Calculated properties

r²SCAN+U with 2.7 eV on Mn predicts that Mn4Sb2O9 (P-3c1, No. 165) (u: Mn 2.7) has an overpotential for the oxygen evolution reaction (OER) of 0.76 V, a ΔG_O* − ΔG_OH* of 1.99 eV and an OH adsorption free energy of 1.12 eV.